Compound  Symmetry  System  Method  Result
CaGa₂SiN₄  I4̄2m  under 3 GPa  r2SCAN+D3(BJ)  lowest zone-centre optic mode frequency (negative when imaginary) 202.7 cm⁻¹; one-third of the trace of the high-frequency dielectric tensor 5.333; mean long-wavelength refractive index 2.309; optical birefringence (extraordinary minus ordinary) -0.065
Hf₄ZnO₂S  P6̄m2  -  DFT-PBEsol  lowest zone-centre optic mode frequency (negative when imaginary) 50.72 cm⁻¹
ordered Cd₀.₅Mg₀.₅O  P4/mmm  -  DFT-PBEsol  lowest zone-centre optic mode frequency (negative when imaginary) 133.6 cm⁻¹
MgMoN2  P63/mmc  -  vdW-DF3-opt1  lowest zone-centre optic mode frequency (negative when imaginary) 122.0 cm⁻¹
Ca₂ZrSnN₄  P2/m  under 6 GPa  DFT-PBEsol  lowest zone-centre optic mode frequency (negative when imaginary) 110.3 cm⁻¹
ordered GdAs₀.₂Sb₀.₈  I4/mmm  -  MACE-MPA-0 (machine-learned potential)  lowest zone-centre optic mode frequency (negative when imaginary) 33.34 cm⁻¹
YGa3N4  Pmm2  -  DFT-PBEsol  lowest zone-centre optic mode frequency (negative when imaginary) 109.1 cm⁻¹; one-third of the trace of the high-frequency dielectric tensor 6.763; mean long-wavelength refractive index 2.601
CaZnSbH  R3̄m  -  PET-MAD-S 1.6 (machine-learned potential)  lowest zone-centre optic mode frequency (negative when imaginary) 62.28 cm⁻¹
CaPdAlSi₂  I4̄m2  -  DFT-HSE06  lowest zone-centre optic mode frequency (negative when imaginary) 91.76 cm⁻¹
AsSeCl  P3m1  under 2 GPa  HSE06+D3  lowest zone-centre optic mode frequency (negative when imaginary) 102.3 cm⁻¹
Ca₃Mg  Pm3̄m  -  DFT-r2SCAN  lowest zone-centre optic mode frequency (negative when imaginary) 122.1 cm⁻¹
Zr₂Te  P3̄m1  -  DFT-PBEsol  lowest zone-centre optic mode frequency (negative when imaginary) 136.2 cm⁻¹
YScCuAg  F4̄3m  -  vdW-DF3-opt1  lowest zone-centre optic mode frequency (negative when imaginary) 72.57 cm⁻¹
TiTeHBr  R3m  -  r2SCAN+D3(BJ)  lowest zone-centre optic mode frequency (negative when imaginary) 106.6 cm⁻¹
ordered Hg₀.₂₅Cd₀.₇₅O  Pmmm  +1.5% uniaxial deformation along [010]  BEEF-vdW  lowest zone-centre optic mode frequency (negative when imaginary) 70.04 cm⁻¹
Na₃AuO  Pm3̄m  biaxially strained by +2% in the (001) plane  DFT-PBEsol  lowest zone-centre optic mode frequency (negative when imaginary) 73.39 cm⁻¹